Simulation summary

Crystal	Symmetry	Method	Remark	Total spin moment [μB/formula unit]
Cr2VSe4	C2/m	r²SCAN	-	0.00
Au2BrCl	No. 109	r2SCAN+rVV10	-	0.00
CdNa2SiO4	No. 7	r²SCAN	-	0.00
AlIn3P4	No. 121	r²SCAN	-	0.00
VNbK2F6	No. 87	GGA-PBE	-	0.00
SnNiMn	No. 216	DFT-LDA	-	3.44
AlInCo2Ir2Hf2	No. 115	MS0	other calculations of this phase find no net moment	2.00
Mn2Ir9Zn	P4/mmm	r²SCAN	-	0.00
Au2SrGe2	No. 129	r²SCAN	-	0.00
CrAuS2	No. 13	HSE	not the ground state	3.0
Ni3CuO4	No. 129	r²SCAN	-	0.00
Al6Re	No. 63	r²SCAN	-	0.00
Cu2Pd3Sr	No. 191	GGA-PBEsol	-	0.00
AlZn2Nb	No. 123	r²SCAN	-	0.00
Ge4Te5	No. 164	r²SCAN	-	0.00
Ru2RhSr6O12	No. 12	r²SCAN	-	0.00